DFT results

We ran r2SCAN on Ce₃Mg₂Pt₃Ga [No. 38] and found that its spin polarisation of current is -47 %.